Simulation summary

SnPb3S3Se (space group Pmmm) | HSE | volume of the conventional unit cell (Z = 1): 214.3 Å³
PbSn2Te4 (space group #166) | r²SCAN+rVV10 | unit cell volume (hexagonal axes, Z = 3): 679.4 Å³
TiSi3O8 (space group C2) | GGA-PBEsol | conventional cell volume: 407.2 Å³ | number of formula units Z: 2
AlS (space group #194) | optB86b-vdW | conventional cell volume: 174.7 Å³ | number of formula units Z: 4
B1 YS | PBE0 | conventional cell volume: 166.6 Å³ | number of atoms in the cell: 8
cubic Cs2AgInCl6 | r²SCAN | unit-cell volume (40 atoms): 1161 Å³
Sr2ZrSnO6 (space group P4/mmm) | r²SCAN | volume of the conventional unit cell: 138.4 Å³ | number of formula units Z: 1
Y3Pt5Al6 (space group #71) | r²SCAN | unit cell volume: 495.9 Å³ | number of atoms in the cell: 28